r2SCAN+rVV10 run on Sc2MgHf [P4/mmm] finished: conventional cell volume (4 atoms) = 92.84 Å³